Simulation summary

formula, symmetry, method, calculated minimum direct energy gap [eV], calculated E_gap with SO coupling [eV]
AgAs2Br, P3m1, HSE06, 1.51, 1.02